Computed values

| crystal | space group | system | method | result |
|---|---|---|---|---|
| SnTe3 | P4/mmm, No. 123 | - | DFT (PBEsol) | lowest optical phonon at the zone centre (negative if imaginary) 38.79 cm⁻¹; mean linear thermal expansion coefficient at 300 K 19.66 10⁻⁶/K; thermal expansion coefficient across the c axis at 300 K 13.71 10⁻⁶/K; thermal expansion coefficient along the c axis at 300 K 31.56 10⁻⁶/K; mean Grüneisen parameter at 300 K 2.273; heat capacity at constant pressure at 300 K 103.60 J/(mol K) |
| corundum-type Mg4Ta2O9 | - | - | DFT (r2SCAN) | vibrational entropy (50 K) 10 J/(mol K); vibrational entropy (100 K) 46 J/(mol K); vibrational entropy (200 K) 148 J/(mol K); vibrational entropy (298 K) 246 J/(mol K); vibrational entropy (600 K) 465 J/(mol K); vibrational entropy (1000 K) 646 J/(mol K) |
| La4CuGa | P21/m, No. 11 | - | DFT (r2SCAN) | energy above hull 45 meV/atom; cohesive energy 4.01 eV/atom; states at Fermi level 0.89 per eV per atom; unenhanced Sommerfeld coefficient 12.60 mJ/(mol K²); density 6.62 g/cm³ |
| SrRu2Ga5 | Immm, No. 71 | - | DFT (r2SCAN) | energy above hull 114 meV/atom; cohesive energy 3.94 eV/atom; states at Fermi level 0.49 per eV per atom; unenhanced Sommerfeld coefficient 9.28 mJ/(mol K²); density 7.13 g/cm³ |
| NbSn | Cmcm, No. 63 | (010)-oriented surface, 10.2 Å thick | PBEsol+DMFT | electronic heat capacity coefficient γ 4.596 mJ/(mol K²) |
| Ba4GdPt3O12 | C2/m, No. 12 | - | DFT (r2SCAN) | energy above hull 7 meV/atom; cohesive energy 5.26 eV/atom; states at Fermi level 0.38 per eV per atom; unenhanced Sommerfeld coefficient 18.0 mJ/(mol K²); density 8.07 g/cm³; formation energy with spin-orbit coupling -2.115 eV/atom |
| Ta2VSe6 | C2/m | - | r²SCAN+rVV10 | energy above hull 0.0 meV/atom; cohesive energy 5.14 eV/atom; states at Fermi level 0.21 per eV per atom; unenhanced Sommerfeld coefficient 4.50 mJ/(mol K²); density 7.14 g/cm³; formation energy with spin-orbit coupling -0.932 eV/atom |
| Na3Ag2IrO6 | C2/m, No. 12 | - | DFT (r2SCAN) | energy above hull 56 meV/atom; cohesive energy 3.74 eV/atom; states at Fermi level 0.27 per eV per atom; unenhanced Sommerfeld coefficient 7.7 mJ/(mol K²); density 6.36 g/cm³; formation energy with spin-orbit coupling -0.988 eV/atom |
| Sc3Cu2Ga4 | C2/m, No. 12 | - | DFT (r2SCAN) | energy above hull 17 meV/atom; cohesive energy 4.06 eV/atom; states at Fermi level 0.46 per eV per atom; unenhanced Sommerfeld coefficient 9.90 mJ/(mol K²); density 5.92 g/cm³ |
| La2Y3Au4 | P21/c | - | DFT (r2SCAN) | energy above hull 24 meV/atom; cohesive energy 4.59 eV/atom; states at Fermi level 1.01 per eV per atom; unenhanced Sommerfeld coefficient 21.42 mJ/(mol K²); density 9.23 g/cm³; formation energy with spin-orbit coupling -0.863 eV/atom |
| ordered Nb2Mn3Si0.5Ge0.5 | P-3m1, No. 164 | - | PBEsol+DMFT | electronic heat capacity coefficient γ 72.30 mJ/(mol K²) |
| GdRu2 | P63/mmc, No. 194 | - | DFT (r2SCAN) | energy above hull 0.0 meV/atom; cohesive energy 5.79 eV/atom; states at Fermi level 0.97 per eV per atom; unenhanced Sommerfeld coefficient 6.84 mJ/(mol K²); density 11.11 g/cm³ |
| hexagonal Ni2In | P63/mmc | - | DFT (r2SCAN) | energy above hull 138 meV/atom; cohesive energy 3.91 eV/atom; states at Fermi level 0.49 per eV per atom; unenhanced Sommerfeld coefficient 3.45 mJ/(mol K²); density 9.45 g/cm³ |
| Cu4AuIn | F-43m, No. 216 | - | DFT (r2SCAN) | energy above hull 65 meV/atom; cohesive energy 3.59 eV/atom; states at Fermi level 0.33 per eV per atom; unenhanced Sommerfeld coefficient 4.62 mJ/(mol K²); density 11.18 g/cm³; formation energy with spin-orbit coupling -0.031 eV/atom |
| Li2RhH4 | I4/mmm, No. 139 | - | DFT (r2SCAN) | energy above hull 0.0 meV/atom; cohesive energy 3.02 eV/atom; states at Fermi level 0.06 per eV per atom; unenhanced Sommerfeld coefficient 0.98 mJ/(mol K²); density 3.43 g/cm³ |
| RhPtPd4 | C2/m, No. 12 | (001)-oriented surface, 4.2 Å thick | PBEsol+DMFT | electronic heat capacity coefficient γ 47.856 mJ/(mol K²) |
| YMgNiZn | F-43m | - | DFT (r2SCAN) | energy above hull 99 meV/atom; cohesive energy 3.23 eV/atom; states at Fermi level 0.53 per eV per atom; unenhanced Sommerfeld coefficient 5.00 mJ/(mol K²); density 5.43 g/cm³ |
| Rb3GaPb4 | Pmmn | - | DFT (r2SCAN) | energy above hull 55 meV/atom; cohesive energy 2.30 eV/atom; states at Fermi level 0.32 per eV per atom; unenhanced Sommerfeld coefficient 6.00 mJ/(mol K²); density 5.85 g/cm³; formation energy with spin-orbit coupling -0.273 eV/atom |
| D019 Mn3Ga | P63/mmc, No. 194 | - | DFT (r2SCAN) | vibrational entropy (50 K) 8.8 J/(mol K); vibrational entropy (100 K) 38.8 J/(mol K); vibrational entropy (200 K) 92.8 J/(mol K); vibrational entropy (298 K) 129.2 J/(mol K); vibrational entropy (600 K) 196.8 J/(mol K); vibrational entropy (1000 K) 247.2 J/(mol K) |
| Ag3PuCl8 | C2/m, No. 12 | - | r²SCAN+rVV10 | energy above hull 42 meV/atom; cohesive energy 3.21 eV/atom; states at Fermi level 0.56 per eV per atom; unenhanced Sommerfeld coefficient 15.7 mJ/(mol K²); density 4.68 g/cm³; formation energy with spin-orbit coupling -1.249 eV/atom |
| Lu2Zn2O5 | Pnnm, No. 58 | - | PET-MAD, harmonic, on a structure that the potential relaxed and DFT didn't | ratio of the lowest phonon gap's upper edge to its lower (1 if there is no gap) by a learned potential 1.19; zero-point energy by a learned potential 53.9 meV per atom; vibrational entropy at 298 K by a learned potential 221.4 J/(mol K) |
| Mg3Zn3Ga | C2/m, No. 12 | - | DFT (r2SCAN) | energy above hull 73 meV/atom; cohesive energy 1.86 eV/atom; states at Fermi level 0.29 per eV per atom; unenhanced Sommerfeld coefficient 4.83 mJ/(mol K²); density 4.55 g/cm³ |
| HfVTi2S8 | P3m1, No. 156 | at the lattice parameters of HfZrTi2S8 | PBEsol+DMFT | electronic heat capacity coefficient γ 45.54 mJ/(mol K²) |
| Ag2CuMnO4 | P2/m, No. 10 | - | r²SCAN+U | isochoric heat capacity (50 K) 34.4 J/(mol K); isochoric heat capacity (100 K) 73.6 J/(mol K); isochoric heat capacity (200 K) 128.8 J/(mol K); isochoric heat capacity (298 K) 158.4 J/(mol K); isochoric heat capacity (600 K) 187.2 J/(mol K); isochoric heat capacity (1000 K) 195.2 J/(mol K) |
| Ag2TeSe2S | Cc | - | r²SCAN+rVV10 | vibrational entropy (50 K) 58.2 J/(mol K); vibrational entropy (100 K) 124.2 J/(mol K); vibrational entropy (200 K) 213.0 J/(mol K); vibrational entropy (298 K) 269.4 J/(mol K); vibrational entropy (600 K) 372.0 J/(mol K); vibrational entropy (1000 K) 447.6 J/(mol K) |
| double perovskite Sr2CoTeO6 | - | - | r²SCAN+U | isochoric heat capacity (50 K) 37 J/(mol K); isochoric heat capacity (100 K) 95 J/(mol K); isochoric heat capacity (200 K) 165 J/(mol K); isochoric heat capacity (298 K) 199 J/(mol K); isochoric heat capacity (600 K) 234 J/(mol K); isochoric heat capacity (1000 K) 244 J/(mol K) |
| La4NiRh | P21/m, No. 11 | - | DFT (r2SCAN) | energy above hull 38 meV/atom; cohesive energy 4.68 eV/atom; states at Fermi level 1.10 per eV per atom; unenhanced Sommerfeld coefficient 15.54 mJ/(mol K²); density 6.90 g/cm³ |
| Zr4Co3Cu | Pmm2, No. 25 | - | DFT (r2SCAN) | energy above hull 66 meV/atom; cohesive energy 5.32 eV/atom; states at Fermi level 0.79 per eV per atom; unenhanced Sommerfeld coefficient 14.80 mJ/(mol K²); density 7.55 g/cm³ |
| Co2Pt3Ni2 | R3m, No. 160 | - | PBEsol+DMFT | electronic heat capacity coefficient γ 122.85 mJ/(mol K²) |
| ZrRh2Pd | P4/mmm, No. 123 | - | DFT (r2SCAN) | energy above hull 43 meV/atom; cohesive energy 5.90 eV/atom; states at Fermi level 0.91 per eV per atom; unenhanced Sommerfeld coefficient 8.56 mJ/(mol K²); density 10.86 g/cm³ |
| Co5Si | P4/mmm, No. 123 | (110)-oriented surface, 7.3 Å thick | PBEsol+DMFT | electronic heat capacity coefficient γ 117.72 mJ/(mol K²) |
| Sc2Ti2Ge2N | I4/mmm, No. 139 | - | DFT (r2SCAN) | energy above hull 30 meV/atom; cohesive energy 5.46 eV/atom; states at Fermi level 0.74 per eV per atom; unenhanced Sommerfeld coefficient 12.25 mJ/(mol K²); density 4.98 g/cm³ |